Computed values

Hf₂AsP [P6₃/mmc, #194]; r2SCAN; electron–phonon coupling constant λ 0.18; percentage of the electron-phonon coupling constant λ from the three lowest branches 20 %; superconducting transition temperature 0.00 K; Tc (anisotropic) 0.00 K; electronic heat capacity coefficient renormalised by electron-phonon coupling 2.4 mJ/(K² mol of formula units); N(EF) for both spins 0.22 per eV per atom
BiGaSnTe [R3m, #160], free-standing 2D crystal, 2 layers; rVV10; cleavage energy 0.41 J m⁻²